Calculated properties

* Hg2CdSe3 [Imm2, No. 44]: r²SCAN+rVV10 net spin moment 0.00 μ_B/atom
* C15 RbBi2: r²SCAN+rVV10 net spin moment 0.00 μ_B/atom
* Cu2MnAl Heusler alloy [Fm-3m]: GGA-PBE net spin moment 0.88 μ_B/atom [measured: saturation moment per atom = 1 μB (extrapolated to 0 K)]
* Ba2PtP2 [Cmc21]: GGA-PBE net spin moment 0.00 μ_B/atom
* K2Li2ZrSe4 [C222, No. 21]: r²SCAN net spin moment 0.00 μ_B/atom
* CsInO2 [Pna21, No. 33]: r²SCAN net spin moment 0.00 μ_B/atom
* NiPdZn2 [I4/mmm, No. 139]: r²SCAN net spin moment 0.00 μ_B/atom
* Li5CrBr8 [Cmmm, No. 65]: r²SCAN (remark: the magnetic order is undecided) net spin moment 0.21 μ_B/atom
* Bi4Re2O13 [P21, No. 4]: vdW-DF-cx net spin moment 0.00 μ_B/atom
* K2TcI6 [Fm-3m, No. 225]: r²SCAN net spin moment 0.00 μ_B/atom
* Tl2PbBr6 [Fm-3m, No. 225]: HSEsol net spin moment 0.00 μ_B/atom
* Zn2AlTeCl5 [P1, No. 1]: r²SCAN+rVV10 net spin moment 0.00 μ_B/atom
* KCu4Ge2 [R-3m, No. 166]: r²SCAN+rVV10 net spin moment 0.00 μ_B/atom
* Rb3Au7 [Cmmm, No. 65]: GGA-PBEsol net spin moment 0.00 μ_B/atom
* Li2CaTiO4 [I-42m, No. 121]: r²SCAN net spin moment 0.00 μ_B/atom
* Ca2CdP2 [Cmc21]: r²SCAN+rVV10 net spin moment 0.00 μ_B/atom
* KAsTeO6 [Imma, No. 74]: r²SCAN+rVV10 net spin moment 0.00 μ_B/atom
* SeBr2 [Pnn2, No. 34]: r²SCAN+D4 net spin moment 0.00 μ_B/atom
* AlB2-type YB2: GGA-PBE net spin moment 0.00 μ_B/atom
* CrAlO2Cl2 [Pmm2, No. 25]: HSE net spin moment 0.50 μ_B/atom
* TlAlTi2O6 [C2/m]: r²SCAN+rVV10 net spin moment 0.00 μ_B/atom
* CsCuF6 [R-3]: r²SCAN+rVV10 net spin moment 0.00 μ_B/atom
* Li2MnF6 [I-42d]: r²SCAN (remark: the magnetic order is undecided) net spin moment 0.33 μ_B/atom
* hexagonal Hg2NBr: r²SCAN+D4 net spin moment 0.00 μ_B/atom